Computed values

rhombohedral ScAsO<sub>3</sub> in No. 160; SCAN; cell volume V (hexagonal axes): 217.5 Å³; number of formula units Z: 3; volume per atom: 14.50 Å³
rhombohedral titanium oxide Ti<sub>3</sub>O in No. 167; SevenNet-0 (machine-learned potential); unit cell volume (hexagonal axes): 332.5 Å³; number of atoms in the cell: 24